Simulation summary

r2SCAN meta-GGA predicts that the point defect Oᵢ in Cr3Si-type Nb₃Sb has a volume that one added O atom takes up of 11.5 Å³.
DD-RSH-CAM gives the point defect Pb_Bi in tetragonal scheelite VBiO₄ a transition level above valence band (+1/-1) of 1.05 eV and a transition level below conduction band (+1/-1) of 2.85 eV.
r2SCAN+rVV10 with HSE06 band edges gives thorium mononitride (100) deposited on beryllium oxide (101̄0) (remark: this method failed a lab check: a barrier's change between two metals on one substrate) an electron barrier of 3.55 eV and a hole barrier of 6.04 eV.
r2SCAN meta-GGA gives La2ZnHfO6 (space group R-3) a mean Bader charge (La) of 2.14 e, a mean Bader charge (Zn) of 1.37 e, a mean Bader charge (Hf) of 2.62 e and a mean Bader charge (O) of -1.38 e.
r2SCAN+rVV10 predicts that CrVS4 (space group P-6m2) has a quadrupole coupling size (V) of 7.38 MHz and a highest NQR line (V) of 1.58 MHz.
r2SCAN+U predicts that MoUSrO₆ (space group C2/c) has a sizes of spin moments (with spin-orbit coupling, Mo) of 1.01 μB.
PBE0 gives the Nb_Zr-Cl_O complex in m-ZrO₂ a transition level above valence band (+4/+2) of 0.79 eV, a transition level above valence band (+2/+1) of 3.77 eV, a transition level above valence band (+1/0) of 4.32 eV, a transition level above valence band (0/-1) of 5.41 eV and a transition level above valence band (-1/-2) of 5.48 eV.
Experimentally, ZnSiAs2 (I-42d) has an electronic permittivity of 10.308 (in the basal plane). r2SCAN meta-GGA gives chalcopyrite ZnSiAs₂ a strongest Raman line of 135 cm-1, a strongest Raman line percent of area of 32, a strongest Raman line efficiency of 1400 ×10⁻⁹ per cm per sr, a total Raman efficiency of 4200 ×10⁻⁹ per cm per sr and a mean electronic permittivity of 11.02.
MACE-MPA-0+D3(BJ) (machine-learned potential) gives ReRb₂CsO₄ (space group I4̄) a bulk modulus of 34 GPa.
r2SCAN+rVV10 predicts that Sr₅As₂OSe (space group Cmc2₁) has a mean Bader basin volume (Sr) of 20.6 Å³, a mean Bader basin volume (As) of 46.4 Å³, a mean Bader basin volume (O) of 18.9 Å³ and a mean Bader basin volume (Se) of 40.6 Å³.
r2SCAN meta-GGA gives NiCoAs (space group P6̄2m) a volume of 11.9 Å³ per atom.
r2SCAN meta-GGA gives In₂FeLa₆ (space group I4/mmm) a mean Bader basin volume (La) of 28.8 Å³, a mean Bader basin volume (Fe) of 19.6 Å³ and a mean Bader basin volume (In) of 46.2 Å³.
r2SCAN meta-GGA gives GaCuSiSe₄ (space group I4̄) a mean phonon frequency (Cu) of 118 cm-1, a mean phonon frequency (Ga) of 174 cm-1, a mean phonon frequency (Si) of 359 cm-1 and a mean phonon frequency (Se) of 155 cm-1.
r2SCAN+U gives PuTl₂RbI₆ (space group R3) a nearest neighbours (Pu–I) of 3.12 Å, a nearest neighbours (Tl–I) of 3.47 Å and a nearest neighbours (Rb–I) of 3.60 Å.
r2SCAN+rVV10 predicts that PbNa₂GeCl₆ (space group R3) has a nearest neighbours (Ge–Cl) of 2.49 Å, a nearest neighbours (Na–Cl) of 2.69 Å and a nearest neighbours (Pb–Cl) of 2.77 Å.
HSE06+D3 predicts that zinc-blende GeSi (space group F4̄3m) has a formation energy of 0.02 eV per atom.